Calculated properties

Formula	Space group	Method	Result
Heusler TaRu2Al	Fm-3m	DFT (PBE)	unit cell volume (16 atoms) 235.2 Å³; volume per atom 14.70 Å³
lithium niobite	R3m	hybrid DFT (HSE06)	unit-cell volume (hexagonal axes) 114.3 Å³; number of formula units Z 3
CaIrPd	Imma	DFT (r2SCAN)	unit-cell volume 218.5 Å³; number of formula units Z 4; volume per atom 18.21 Å³
Au3PdSb	P2/m	DFT (PBEsol)	unit cell volume 190.4 Å³; number of atoms in the cell 10
Ca3In2Ge4	C2/m	DFT (PBEsol)	volume of the unit cell 423.9 Å³; number of formula units Z 2
dolomite CaMgC2O6	R-3	DFT (PBE)	unit-cell volume (hexagonal axes) 331.9 Å³; number of atoms in the cell 30
valentinite (antimony trioxide)	-	rev-vdW-DF2	cell volume V (20 atoms) 330.2 Å³
Ta2ZnC	P63/mmc	DFT (r2SCAN)	cell volume V 113.8 Å³; number of atoms in the cell 8; volume per atom 14.23 Å³
FePSe3	P-1	r2SCAN+rVV10	unit-cell volume (20 atoms) 444.6 Å³; volume per atom 22.23 Å³
CsCoFeO4	I-4	r2SCAN+rVV10	conventional cell volume 269.8 Å³; number of formula units Z 2
GeSiCSn	P3m1	PET-OMat-S (machine-learned potential)	unit-cell volume 75.96 Å³; number of formula units Z 1
GeRuSi	Pnma	DFT (r2SCAN)	unit cell volume 177.1 Å³; number of atoms in the cell 12; volume per atom 14.76 Å³
CuAuIn2Te4	I-4	DFT (r2SCAN)	volume of the unit cell (Z = 2) 508.6 Å³
Eu2H3Br	P-3m1	DFT (PBEsol)	volume of the unit cell (6 atoms) 93.67 Å³; volume per atom 15.61 Å³
NaO3	Imm2	DFT (PBEsol)	conventional cell volume (Z = 2) 101.9 Å³
NbW2	I4/mmm	DFT (PBE)	unit cell volume 100.3 Å³; number of formula units Z 2